First-principles data

When a neutral missing Pd atom (v_Pd) in tetragonal CaY2Pd (P4/mmm, No. 123) (32-atom cell) is calculated with r2SCAN, the mean radial displacement of the defect's first coordination shell (positive outward) is 0.007 angstrom and the maximum atomic displacement in the host lattice is 0.050 angstrom.
We ran r2SCAN+D3(BJ) on a neutral missing S atom (v_S) (next to 3 Ta) in hexagonal TaWS4 (P-6m2, No. 187) (24-atom cell) and found that its mean radial displacement of the defect's first coordination shell (positive outward) is 0.161 angstrom and its maximum atomic displacement in the host lattice is 0.357 angstrom.
We ran r2SCAN on a neutral P-on-In antisite defect (P_In) in tetragonal In2Ga2PAs3 (P-4m2, No. 115) (32-atom cell) and found that its mean radial displacement of the defect's first coordination shell (positive outward) is -0.087 angstrom and its maximum atomic displacement in the host lattice is 0.091 angstrom.
We ran r2SCAN on a neutral Fe vacancy in Sr3NbFe2O9 (P-3m1) (45-atom cell) and found that its mean radial displacement of the defect's first coordination shell (positive outward) is 0.179 angstrom and its maximum atomic displacement in the host lattice is 0.237 angstrom.
When a neutral missing Se atom (v_Se) in rhombohedral Y8As4PSe3 (R-3m, No. 166) (32-atom cell) is calculated with r2SCAN, the mean radial displacement of the defect's first coordination shell (positive outward) is -0.021 angstrom and the maximum atomic displacement in the host lattice is 0.040 angstrom.
When a neutral missing Li atom (v_Li) in orthorhombic LiSc2NbN4 (Fmm2, No. 42) (32-atom cell) is calculated with r2SCAN, the mean radial displacement of the defect's first coordination shell (positive outward) is 0.049 angstrom and the maximum atomic displacement in the host lattice is 0.066 angstrom.
When a neutral Hf-on-Ba antisite in Ba2LaHfO6 (C2/m) (30-atom cell) is calculated with r2SCAN, the mean radial displacement of the defect's first coordination shell (positive outward) is -0.613 angstrom and the maximum atomic displacement in the host lattice is 1.184 angstrom.
We ran r2SCAN on a neutral missing Al atom (v_Al) in orthorhombic In3AlN2P2 (Amm2, No. 38) (32-atom cell) (remark: doubtful: the result may have an error that comes from the set-up or the analysis) and found that its mean radial displacement of the defect's first coordination shell (positive outward) is 0.710 angstrom.
We ran HSE06 on a neutral Ni vacancy in Ni2VPO7 (Cm) (33-atom cell) and found that its mean radial displacement of the defect's first coordination shell (positive outward) is 0.334 angstrom and its maximum atomic displacement in the host lattice is 0.771 angstrom.
We ran r2SCAN on a neutral missing Cs atom (v_Cs) (8-fold site) in tetragonal Cs3CdCl5 (I4/mcm, No. 140) (36-atom cell) and found that its mean radial displacement of the defect's first coordination shell (positive outward) is 0.123 angstrom and its maximum atomic displacement in the host lattice is 0.245 angstrom.
We ran r2SCAN on a neutral missing Fr atom (v_Fr) in tetragonal Fr2TaSCl5 (I4mm, No. 107) (36-atom cell) and found that its mean radial displacement of the defect's first coordination shell (positive outward) is 0.027 angstrom and its maximum atomic displacement in the host lattice is 0.098 angstrom.
When a neutral missing Ca atom (v_Ca) in trigonal CaMg6Y2 (P-31m, No. 162) (54-atom cell) is calculated with r2SCAN, the mean radial displacement of the defect's first coordination shell (positive outward) is -0.043 angstrom and the maximum atomic displacement in the host lattice is 0.272 angstrom.
When a neutral W-on-Mo antisite defect (W_Mo) (14-fold site) in tetragonal Ta3WMo2N4 (P4mm, No. 99) (40-atom cell) is calculated with r2SCAN, the mean radial displacement of the defect's first coordination shell (positive outward) is 0.002 angstrom and the maximum atomic displacement in the host lattice is 0.004 angstrom.
We ran r2SCAN on a neutral missing Sc atom (v_Sc) (site 1 of 2) in tetragonal Sc3HfZn4 (P4/mmm, No. 123) (32-atom cell) and found that its mean radial displacement of the defect's first coordination shell (positive outward) is -0.241 angstrom and its maximum atomic displacement in the host lattice is 0.245 angstrom.